{"compound": "NaCdSb", "space_group": "No. 62", "method": "r²SCAN + spin-orbit coupling", "remark": "The undoped crystal's own electrons and holes change the coefficient by 10 μV/K or more up to 10¹⁸ per cm³ at 300 K, up to 10¹⁹ at 600 K and up to 10²⁰ at 900 K, and the second set's often at heavier doping and lower temperature too. Those values, of which some even have their sign reversed, hang on the gap, and on giving electrons and holes the same relaxation time. r2SCAN usually makes a gap too narrow. HSE06 gives these bands a gap of 0.43 eV", "300 K thermoelectric power (TEP) without doping [uV/K]": -278, "600 K thermoelectric power (TEP) without doping [uV/K]": -188, "900 K thermoelectric power (TEP) without doping [uV/K]": -151}
{"compound": "laitakarite (Bi₄Se₃)", "space_group": "No. 166", "method": "r²SCAN + spin-orbit coupling", "remark": "The undoped crystal's own electrons and holes change the coefficient by 10 μV/K or more up to 10²⁰ per cm³ at 300 K, up to 10²⁰ at 600 K and up to 10²¹ at 900 K, and the second set's often at heavier doping and lower temperature too. Those values, of which some even have their sign reversed, hang on the overlap, and on giving electrons and holes the same relaxation time. r2SCAN can close a real gap. HSE06 gives these bands no gap", "300 K thermoelectric power (TEP) without doping [uV/K]": -49, "600 K thermoelectric power (TEP) without doping [uV/K]": -75, "900 K thermoelectric power (TEP) without doping [uV/K]": -75}
{"compound": "Ba₂TeSe₃", "space_group": "No. 71", "method": "HSE06 + spin-orbit coupling", "Sa (undoped, 300 K) [uV/K]": 21, "Sa (undoped, 600 K) [uV/K]": 41, "Sa (undoped, 900 K) [uV/K]": 61, "intrinsic Seebeck coefficient along the b axis at 300 K [uV/K]": -4, "intrinsic Seebeck coefficient along the b axis at 600 K [uV/K]": -5, "intrinsic Seebeck coefficient along the b axis at 900 K [uV/K]": -12}
{"compound": "Mo3Te2S4", "space_group": "P3m1", "method": "r²SCAN + spin-orbit coupling", "remark": "The undoped crystal's own electrons and holes change the coefficient by 10 μV/K or more up to 10²⁰ per cm³ at 300 K, up to 10²¹ at 600 K and up to 10²¹ at 900 K, and the second set's often at heavier doping and lower temperature too. Those values, of which some even have their sign reversed, hang on the overlap, and on giving electrons and holes the same relaxation time. r2SCAN can close a real gap. HSE06 gives these bands no gap", "Sa (undoped, 300 K) [uV/K]": 10, "Sa (undoped, 600 K) [uV/K]": 0, "Sa (undoped, 900 K) [uV/K]": -9}
{"compound": "SbAsTeSe₂", "space_group": "No. 160", "method": "HSE06 + spin-orbit coupling", "Sa (undoped, 300 K) [uV/K]": -291, "Sa (undoped, 600 K) [uV/K]": -120, "Sa (undoped, 900 K) [uV/K]": -78, "c-axis Seebeck coefficient αc (undoped, T = 300 K) [uV/K]": 129, "c-axis Seebeck coefficient αc (undoped, T = 600 K) [uV/K]": 196, "c-axis Seebeck coefficient αc (undoped, T = 900 K) [uV/K]": 190}
{"compound": "DyMoB₄", "space_group": "No. 55", "method": "HSE06", "c-axis Seebeck coefficient αc (undoped, T = 300 K) [uV/K]": 360, "c-axis Seebeck coefficient αc (undoped, T = 600 K) [uV/K]": 216, "c-axis Seebeck coefficient αc (undoped, T = 900 K) [uV/K]": 147}
{"compound": "BaAgSb", "space_group": "No. 194", "method": "r²SCAN + spin-orbit coupling", "remark": "The undoped crystal's own electrons and holes change the coefficient by 10 μV/K or more up to 10¹⁸ per cm³ at 300 K, up to 10¹⁹ at 600 K and up to 10¹⁹ at 900 K, and the second set's often at heavier doping and lower temperature too. Those values hang on the gap, and on giving electrons and holes the same relaxation time. r2SCAN usually makes a gap too narrow. HSE06 gives these bands a gap of 0.33 eV", "Sa (undoped, 300 K) [uV/K]": 74, "Sa (undoped, 600 K) [uV/K]": 17, "Sa (undoped, 900 K) [uV/K]": 14, "c-axis Seebeck coefficient αc (undoped, T = 900 K) [uV/K]": 30}
{"compound": "W₂MoSe₄S₂", "space_group": "No. 156", "method": "r²SCAN + spin-orbit coupling", "remark": "The undoped crystal's own electrons and holes change the coefficient by 10 μV/K or more up to 10¹⁸ per cm³ at 600 K and up to 10¹⁹ at 900 K, and the second set's often at heavier doping and lower temperature too. Those values, of which some even have their sign reversed, hang on the gap, and on giving electrons and holes the same relaxation time. r2SCAN usually makes a gap too narrow. HSE06 gives these bands a gap of 0.84 eV", "Sa (undoped, 300 K) [uV/K]": -205, "Sa (undoped, 600 K) [uV/K]": -167, "Sa (undoped, 900 K) [uV/K]": -139}
{"compound": "AgZn₂GaO₄", "space_group": "No. 121", "method": "HSE06 + spin-orbit coupling", "Sa (undoped, 900 K) [uV/K]": -747, "c-axis Seebeck coefficient αc (undoped, T = 900 K) [uV/K]": -842}
{"compound": "LaInTe₂", "space_group": "No. 38", "method": "r²SCAN + spin-orbit coupling", "remark": "The undoped crystal's own electrons and holes change the coefficient by 10 μV/K or more up to 10¹⁹ per cm³ at 600 K and up to 10²⁰ at 900 K, and the second set's often at heavier doping and lower temperature too. Those values, of which some even have their sign reversed, hang on the gap, and on giving electrons and holes the same relaxation time. r2SCAN usually makes a gap too narrow. HSE06 gives these bands a gap of 0.41 eV", "Sa (undoped, 300 K) [uV/K]": -361, "Sa (undoped, 600 K) [uV/K]": -197, "Sa (undoped, 900 K) [uV/K]": -129, "intrinsic Seebeck coefficient along the b axis at 300 K [uV/K]": 86, "intrinsic Seebeck coefficient along the b axis at 600 K [uV/K]": 88, "intrinsic Seebeck coefficient along the b axis at 900 K [uV/K]": 77}
{"compound": "ZnWO₄ (zinc tungsten oxide)", "space_group": "No. 14", "method": "r²SCAN + spin-orbit coupling", "remark": "The undoped crystal's own electrons and holes change the coefficient by 10 μV/K or more up to 10¹⁸ per cm³ at 900 K, and the second set's often at heavier doping and lower temperature too. Those values hang on the gap, and on giving electrons and holes the same relaxation time. r2SCAN usually makes a gap too narrow. HSE06 gives these bands a gap of 2.03 eV", "intrinsic Seebeck coefficient along the direction of highest electrical conductivity at 600 K [uV/K]": -428, "intrinsic Seebeck coefficient along the direction of highest electrical conductivity at 900 K [uV/K]": -347, "600 K undoped thermopower along the axis of second-highest σ [uV/K]": -474, "900 K undoped thermopower along the axis of second-highest σ [uV/K]": -382, "intrinsic thermopower along the third most conductive direction at 600 K [uV/K]": 906, "intrinsic thermopower along the third most conductive direction at 900 K [uV/K]": 730}
{"compound": "PrP5", "space_group": "P21/m", "method": "r²SCAN + spin-orbit coupling", "remark": "The undoped crystal's own electrons and holes change the coefficient by 10 μV/K or more up to 10¹⁸ per cm³ at 300 K, up to 10²⁰ at 600 K and up to 10²⁰ at 900 K, and the second set's often at heavier doping and lower temperature too. Those values, of which some even have their sign reversed, hang on the gap, and on giving electrons and holes the same relaxation time. r2SCAN usually makes a gap too narrow. In the DFT code and without spin-orbit coupling, HSE06 gives these bands a gap of 0.53 eV", "intrinsic Seebeck coefficient along the direction of highest electrical conductivity at 300 K [uV/K]": 22, "intrinsic Seebeck coefficient along the direction of highest electrical conductivity at 600 K [uV/K]": -5, "intrinsic Seebeck coefficient along the direction of highest electrical conductivity at 900 K [uV/K]": -22, "300 K undoped thermopower along the axis of second-highest σ [uV/K]": -268, "600 K undoped thermopower along the axis of second-highest σ [uV/K]": -196, "900 K undoped thermopower along the axis of second-highest σ [uV/K]": -164}
{"compound": "4H-zinc monoselenide", "space_group": "No. 186", "method": "r²SCAN + spin-orbit coupling", "Sa (undoped, 900 K) [uV/K]": -733, "c-axis Seebeck coefficient αc (undoped, T = 900 K) [uV/K]": -778}
{"compound": "AgBiSCl₂", "space_group": "No. 63", "method": "HSE06 + spin-orbit coupling", "900 K thermoelectric power (TEP) without doping [uV/K]": -297}
{"compound": "BiIn₂Te₄", "space_group": "No. 126", "method": "HSE06 + spin-orbit coupling", "Sa (undoped, 600 K) [uV/K]": 778, "Sa (undoped, 900 K) [uV/K]": 538, "c-axis Seebeck coefficient αc (undoped, T = 600 K) [uV/K]": 503, "c-axis Seebeck coefficient αc (undoped, T = 900 K) [uV/K]": 364}
{"compound": "Zn₂Sn₂Sb₃As", "space_group": "No. 5", "method": "r²SCAN + spin-orbit coupling", "remark": "The undoped crystal's own electrons and holes change the coefficient by 10 μV/K or more up to 10¹⁸ per cm³ at 300 K, up to 10¹⁹ at 600 K and up to 10²⁰ at 900 K, and the second set's often at heavier doping and lower temperature too. Those values, of which some even have their sign reversed, hang on the gap, and on giving electrons and holes the same relaxation time. r2SCAN usually makes a gap too narrow. HSE06 gives these bands a gap of 0.35 eV", "intrinsic thermopower along the third most conductive direction at 300 K [uV/K]": -154, "intrinsic thermopower along the third most conductive direction at 600 K [uV/K]": -122, "intrinsic thermopower along the third most conductive direction at 900 K [uV/K]": -89}
{"compound": "Ca₄Sb₂Te", "space_group": "No. 122", "method": "HSE06 + spin-orbit coupling", "900 K thermoelectric power (TEP) without doping [uV/K]": 514}
{"compound": "Y₃AlC₃", "space_group": "No. 51", "method": "HSE06 + spin-orbit coupling", "c-axis Seebeck coefficient αc (undoped, T = 300 K) [uV/K]": 6, "c-axis Seebeck coefficient αc (undoped, T = 600 K) [uV/K]": 8, "c-axis Seebeck coefficient αc (undoped, T = 900 K) [uV/K]": 7}